[r2SCAN+U] Ca2NiNb2O8 in C2/c, No. 15: mean electron effective mass = 5.70 electron masses